r2SCAN+U gives Yb2NiRuO6 (C2/m) a sizes of spin moments (with spin-orbit coupling, Yb) of 0.60 μB, a sizes of spin moments (with spin-orbit coupling, Ni) of 1.63 μB, a sizes of spin moments (with spin-orbit coupling, Ru) of 1.33 μB and a net spin moment (with spin-orbit coupling) of 1.79 μB per formula unit.
r2SCAN with HSE06 band edges predicts that Zn-site Fe in cubic ZnS has a zero phonon line (electron capture at charge +1) of 2.28 eV, a relaxation energy (electron capture at charge +1) of 0.27 eV, a mean phonon energy (electron capture at charge +1) of 31 meV, a lower bound on the Huang Rhys factor (electron capture at charge +1) of 8.8, a classical barrier to nonradiative capture (electron capture at charge +1) of 3.69 eV and an emission peak if radiative (electron capture at charge +1) of 2.01 eV.
r2SCAN predicts that ordered RhIn<sub>0.25</sub>Ga<sub>0.75</sub> (No. 139) has a unscreened plasma energy of free electrons of 5.22 eV, a least unscreened plasma energy over polarisations of 4.82 eV, a lowest plasmon of 18.07 eV, a sunlight absorbed by an opaque piece of 46 %, a daylight through a 10 nm film of 29 % and a width of hyperbolic range of 0.00 eV.
r2SCAN+U shifted to the HSE06 gap predicts that VOF<sub>2</sub> (No. 1) has a refractive index at long wavelengths of 1.97, an electronic permittivity of 3.89, a refractive index at 589 nm of 2.14, a birefringence at long wavelengths of 0.647, a birefringence at 589 nm of 0.885 and an onset of direct absorption at 1 per μm of 2.75 eV.
r2SCAN+rVV10 predicts that AlGaZnLi<sub>2</sub>S<sub>5</sub> (No. 21) has a formation energy of -1.25 eV/atom.
HSE06 gives ReCa<sub>2</sub>NaO<sub>6</sub> (No. 14) a calculated least direct gap of 3.75 eV, a calculated band gap with spin-orbit coupling of 3.54 eV and a calculated least direct gap with spin-orbit coupling of 3.67 eV.
r2SCAN gives BiAg<sub>2</sub>LaO<sub>2</sub>Se<sub>2</sub> (No. 99) (remark: has imaginary modes) a most imaginary phonon frequency of -15 cm-1, a highest phonon frequency of 509 cm-1 and a highest longitudinal phonon frequency at gamma of 499 cm-1.
r2SCAN predicts that CuYCaTeS<sub>2</sub> (No. 63) has a nearest neighbours (Cu–S) of 2.31 Å, a nearest neighbours (Cu–Te) of 2.61 Å, a nearest neighbours (Y–S) of 2.74 Å and a nearest neighbours (Ca–S) of 2.91 Å.
r2SCAN+U predicts that CaBiCrO5 (P21/c) has a site moments (Cr) of 0.79 μB.
HSE06 predicts that KCoZrS3 (P21/m) has a calculated band gap of 1.04 eV.
r2SCAN with HSE06 band edges predicts that a Se vacancy in Ga<sub>2</sub>GeSe (No. 122) (Δμ at the growth limit of lowest defect ΔH<sub>f</sub>) (remark: further charges may be stable) has a formation energy with Fermi level in mid gap of 2.00 eV.
r2SCAN+rVV10 gives La4OsPtBr2 (P2/m) a volume of 29.7 Å³/atom.